Calculated properties

1. La4Bi2SbSe in P2/m: r2SCAN+rVV10 total DOS at the Fermi energy calculated with SOC 0.32 per eV per atom